DFT results

Calculations on Si(Ga) in ordered GaSb₀.₂₅As₀.₇₅ (space group P4̄3m) with r2SCAN+rVV10 with HSE06 band edges yield a transition level above valence band (+1/0) of 0.82 eV and a transition level below conduction band (+1/0) of 0.01 eV.
Calculations on N(O) in β-TaON with r2SCAN with HSE06 band edges (remark: further charges may be stable) yield a transition level above valence band (+3/-1) of 1.00 eV and a transition level below conduction band (+3/-1) of 2.12 eV.
With r2SCAN with HSE06 band edges, we obtain for interstitial O in BaTeO3 (space group P21/m) (remark: further charges may be stable) a transition level above valence band (-1/-2) of 2.50 eV and a transition level below conduction band (-1/-2) of 1.40 eV.
Calculations on Taᵢ in M'-type TaLuO₄ with DD-RSH-CAM yield a transition level above valence band (+2/+1) of 4.60 eV, a transition level below conduction band (+2/+1) of 2.35 eV, a transition level above valence band (+1/0) of 5.13 eV, a transition level below conduction band (+1/0) of 1.82 eV, a transition level above valence band (0/-1) of 5.47 eV and a transition level below conduction band (0/-1) of 1.48 eV.
Calculations on v(Be) in BeZn₃O₄ (space group Pmn2₁) with r2SCAN with HSE06 band edges yield a transition level above valence band (+3/+2) of 0.06 eV, a transition level below conduction band (+3/+2) of 3.42 eV, a transition level above valence band (+2/+1) of 0.65 eV, a transition level below conduction band (+2/+1) of 2.83 eV, a transition level above valence band (-1/-2) of 2.01 eV and a transition level below conduction band (-1/-2) of 1.47 eV.
Calculations on N(S) in TiBa₂S₄ (space group P2₁/m) (4f position, fractional coordinates -0.01, 0.01, 0.72) with HSE06 hybrid DFT yield a transition level above valence band (+2/+1) of 0.13 eV, a transition level below conduction band (+2/+1) of 3.18 eV, a transition level above valence band (+1/-1) of 1.09 eV and a transition level below conduction band (+1/-1) of 2.21 eV.
Calculations on Hᵢ in rock salt MgO with HSE06 hybrid DFT yield a transition level above valence band (+1/-1) of 4.84 eV and a transition level below conduction band (+1/-1) of 1.70 eV.
Calculations on Sn on Ba's site in cubic BaSnO3 (space group Pm-3m) with r2SCAN with HSE06 band edges (remark: further charges may be stable) yield a transition level above valence band (+2/0) of 1.49 eV and a transition level below conduction band (+2/0) of 1.02 eV.